Computed values

## PbPuCl6 in R-3
r2SCAN+rVV10 results
E above hull: 39 meV per atom
cohesive energy: 3.69 eV atom⁻¹
crystallographic density Dx: 4.68 g/cm³
formation enthalpy with spin-orbit coupling: -1.833 eV atom⁻¹

## CuN₄O₁₀ in P2₁/m, monoclinic
r2SCAN+U+rVV10 results
E above hull: 17 meV per atom
crystallographic density Dx: 2.69 g/cm³

## NaLi₂IBr₂ in Cmc2₁, orthorhombic
r2SCAN+rVV10 results
E above hull: 42 meV per atom
cohesive energy: 3.07 eV atom⁻¹
crystallographic density Dx: 3.08 g/cm³
formation enthalpy with spin-orbit coupling: -1.599 eV atom⁻¹

## Rb3Pb2MnF9 in P-3m1
r2SCAN+U results
E above hull: 46 meV per atom
crystallographic density Dx: 5.10 g/cm³
formation enthalpy with spin-orbit coupling: -2.733 eV atom⁻¹

## Cs4IBr3 in Cmmm
r2SCAN+rVV10 results
E above hull: 48 meV per atom
cohesive energy: 3.07 eV atom⁻¹
crystallographic density Dx: 3.77 g/cm³
formation enthalpy with spin-orbit coupling: -1.943 eV atom⁻¹

## PtSnS in Pca2₁, orthorhombic
DFT (r2SCAN) results
E above hull: 0.0 meV per atom
cohesive energy: 4.63 eV atom⁻¹
crystallographic density Dx: 9.82 g/cm³
formation enthalpy with spin-orbit coupling: -0.644 eV atom⁻¹
lab value: PtSnS (orthorhombic): density = 10.06 g/cm³ (X-ray density)

## RbLaZnTe3 in Cmcm
r2SCAN+rVV10 results
E above hull: 14 meV per atom
cohesive energy: 3.70 eV atom⁻¹
crystallographic density Dx: 5.14 g/cm³
formation enthalpy with spin-orbit coupling: -1.321 eV atom⁻¹

## Ba₃NiON₂ in P4/mmm, tetragonal
DFT (r2SCAN) results
E above hull: 4 meV per atom
cohesive energy: 4.54 eV atom⁻¹
crystallographic density Dx: 5.71 g/cm³

## MnInGaBr₄ in P2₁/m, monoclinic
r2SCAN+U+rVV10 results
E above hull: 115 meV per atom
crystallographic density Dx: 4.19 g/cm³

## Ca₆HfO₈ in Fm3̄m, cubic
DFT (r2SCAN) results
E above hull: 12 meV per atom
cohesive energy: 6.12 eV atom⁻¹
crystallographic density Dx: 4.20 g/cm³
formation enthalpy with spin-orbit coupling: -3.351 eV atom⁻¹

## La₃CoO₆ in Cmc2₁, orthorhombic
r2SCAN+U results
E above hull: 9 meV per atom
crystallographic density Dx: 6.00 g/cm³

## Rb₂Cu(H₂P₂O₇)₂·2H₂O in P1̄, triclinic
DFT (r2SCAN) results
E above hull: 5 meV per atom
cohesive energy: 4.48 eV atom⁻¹
crystallographic density Dx: 2.73 g/cm³

## SnMoF₆ in C2/m, monoclinic
r2SCAN+U results
E above hull: 144 meV per atom
crystallographic density Dx: 3.65 g/cm³
formation enthalpy with spin-orbit coupling: -2.558 eV atom⁻¹

## Rb3PuNb2O8 in P-3m1
DFT (r2SCAN) results
E above hull: 9 meV per atom
cohesive energy: 5.68 eV atom⁻¹
crystallographic density Dx: 5.03 g/cm³
formation enthalpy with spin-orbit coupling: -2.722 eV atom⁻¹

## Rb3TbSb2Te6 in C2/m
r2SCAN+rVV10 results
remark: 4f levels left out
E above hull: 1 meV per atom
crystallographic density Dx: 5.33 g/cm³

## C₅H₁₁N₁₃O₇ in P1̄, triclinic
r2SCAN+rVV10 results
E above hull: 401 meV per atom
cohesive energy: 4.30 eV atom⁻¹
crystallographic density Dx: 1.91 g/cm³